Computed values

| Crystal | Symmetry | Theory | Remark | Electro-optic tensor element r33 [pm/V] | Electro-optic tensor element r51 [pm/V] | Electro-optic tensor element r62 [pm/V] | Electro-optic tensor element r31 [pm/V] | Electro-optic tensor element r21 [pm/V] | Electro-optic tensor element r23 [pm/V] |
|---|---|---|---|---|---|---|---|---|---|
| P2Te2O9 | Cc, monoclinic | r2SCAN | signs depend on the cell's orientation | 4.15 | -1.02 | -0.98 | -0.56 | -0.43 | -0.34 |